DFT results

When CoVS2 [#62] is calculated with r2SCAN, the unit cell volume is 245.9 Å³ and the number of atoms in the cell is 16. We ran rev-vdW-DF2 on Sn3Ge2As2Te5 [#8] and found that its unit cell volume (Z = 2) is 697.2 Å³ and its volume per atom is 29.05 Å³. When Al3BAs4 [#215] is calculated with PET-OMat-S (machine-learned potential), the unit cell volume (8 atoms) is 167.7 Å³ and the volume per atom is 20.96 Å³. We ran PBE on zinc-blende HgTe and found that its unit cell volume is 294.2 Å³ and its number of formula units Z is 4. We ran r2SCAN on KYPt2As2 [P63/mmc] and found that its unit cell volume (12 atoms) is 279.0 Å³ and its volume per atom is 23.25 Å³. We ran PBEsol on PtRuGeSi [#99] and found that its unit cell volume is 57.45 Å³ and its number of formula units Z is 1. When CsLiHfSe3 [#63] is calculated with r2SCAN+rVV10, the unit cell volume (Z = 4) is 638.4 Å³ and the volume per atom is 26.60 Å³. When TiGe2O6 [#21] is calculated with PBEsol, the unit cell volume (Z = 2) is 318.5 Å³. When Lu2MnO4 [Fd-3m] is calculated with r2SCAN+U, the unit cell volume is 780.1 Å³ and the number of atoms in the cell is 56. When Zr6PtSb2 [#189] is calculated with r2SCAN+SOC, the unit cell volume (9 atoms) is 198.0 Å³. We ran r2SCAN on Cd3HgSe2Te2 [#38] and found that its unit cell volume is 514.1 Å³ and its number of formula units Z is 2. We ran SevenNet-0 (machine-learned potential) on Li16Ta2N8O [#148] and found that its unit cell volume (hexagonal axes) is 796.6 Å³ and its number of atoms in the cell is 81. When Rb2AgSbCl6 [Fm-3m] is calculated with LDA, the unit cell volume is 1102 Å³ and the number of formula units Z is 4. We ran r2SCAN+rVV10 on Ti11O18 [#1] and found that its unit cell volume is 303.0 Å³ and its number of atoms in the cell is 29. We ran r2SCAN on Ni2Cu3Al6 [#71] and found that its unit cell volume (22 atoms) is 289.5 Å³. We ran rev-vdW-DF2 on LuSnSe [#129] and found that its unit cell volume (6 atoms) is 144.7 Å³. When HfAl2Ga6 [#191] is calculated with SevenNet-0 (machine-learned potential), the unit cell volume is 160.0 Å³ and the number of atoms in the cell is 9. We ran PBEsol on SrAg4Ge3 [#123] and found that its unit cell volume (8 atoms) is 160.7 Å³. We ran PBEsol on Zr2B3 [#63] and found that its unit cell volume (Z = 4) is 225.9 Å³. We ran PBE on NaVF6 [#225] and found that its unit cell volume is 566.7 Å³ and its number of atoms in the cell is 32. When CsRbAu2O4 [#38] is calculated with PBEsol, the unit cell volume is 368.2 Å³, the number of formula units Z is 2 and the volume per atom is 23.01 Å³. We ran rVV10 on ZrPtS4 [#12] and found that its unit cell volume (Z = 2) is 257.0 Å³. When Y4Os2Ni2SiGe7 [Cm] is calculated with r2SCAN, the unit cell volume (32 atoms) is 587.5 Å³ and the volume per atom is 18.36 Å³. We ran PBEsol on Zr2VN2 [#12] and found that its unit cell volume is 253.1 Å³ and its number of atoms in the cell is 20.